Simulation summary

Task: estimate the HSE06 result for Pt migration by the interstitial mechanism in SiC [P63mc] (4H, charge +2).
Answer: Em in the (0 0 1) plane 1.93 eV